Calculated properties

| crystal | symmetry | method | result |
|---|---|---|---|
| CaLaRhPd intermetallic | Amm2 | r2SCAN meta-GGA | bulk modulus B 67 GPa |
| Cs2PbCo3F12 | P-1 | HSE06 hybrid DFT | calculated energy gap 1.4 eV |
| ordered In0.25Al0.75Sb | P-43m | the study of doping limits (r²SCAN+rVV10, against HSE06's band edges) | n-type doping limit (E_CBM − EF) -0.059 eV; p-type Fermi-level pinning energy above the valence-band maximum -0.48 eV |
| lanthanum rhodium platinum germanide La2RhPt3Ge4 | P-4m2 | PBEsol+DMFT | maximum dynamically screened moment of a d shell in the paramagnetic state 0.162 μB; largest instantaneous d-shell magnetic moment 1.200 μB; QP mass enhancement 1.064 |
| BaPd6In4 intermetallic | P-6m2 | r2SCAN meta-GGA | interband part of Im ε(ω) at a photon energy of 0.5 eV 82; interband part of Im ε(ω) at a photon energy of 0.75 eV 54; interband part of Im ε(ω) at a photon energy of 1 eV 45; interband part of Im ε(ω) at a photon energy of 1.25 eV 31; interband part of Im ε(ω) at a photon energy of 1.5 eV 20; interband part of Im ε(ω) at a photon energy of 2 eV 15 |
| Tm3Mn3Ga2Si | P-62m | r2SCAN meta-GGA | E_form -0.6 eV atom⁻¹ |
| sodium monosilicide (NaSi) | C2/c | r2SCAN meta-GGA | energy above the convex hull 0.0 meV atom⁻¹; cohesive energy 2.94 eV atom⁻¹; D_calc 1.79 g cm⁻³ |
| SbSe | C2/m | r²SCAN+rVV10 | E_form -0.2 eV atom⁻¹ |